Calculated properties

* VGaF$_{3}$ (Pm$\bar{3}$m): r2SCAN+U bulk modulus B$_{0}$ 80 GPa
* TiSm$_{2}$O$_{5}$ (Pnma): r2SCAN bulk modulus B$_{0}$ 142 GPa
* AlMoZr (Cmcm): r2SCAN bulk modulus B$_{0}$ 152 GPa
* FeSr$_{2}$N$_{2}$ (C2/m): r2SCAN bulk modulus B$_{0}$ 60 GPa
* Ti$_{3}$LuN$_{4}$ (P6$_{3}$/mmc): r2SCAN bulk modulus B$_{0}$ 263 GPa
* Ni5PtZn2 (Cmmm): r2SCAN bulk modulus B$_{0}$ 197 GPa
* FeLa$_{2}$BaN$_{4}$ (Cmcm): r2SCAN bulk modulus B$_{0}$ 99 GPa
* Al$_{3}$IrNiCoZr$_{3}$ (P$\bar{6}$): r2SCAN bulk modulus B$_{0}$ 153 GPa
* In$_{2}$La$_{2}$Sr (P4/mbm): r2SCAN bulk modulus B$_{0}$ 40 GPa
* Zn$_{3}$Pt$_{2}$Sc$_{4}$ (P$\bar{3}$m1): r2SCAN bulk modulus B$_{0}$ 100 GPa
* V$_{5}$Ta$_{3}$O$_{15}$ (P$\bar{1}$): r2SCAN+U bulk modulus B$_{0}$ 201 GPa
* K$_{4}$UO$_{10}$P$_{2}$ (P4$_{2}$/nmc): r2SCAN bulk modulus B$_{0}$ 54 GPa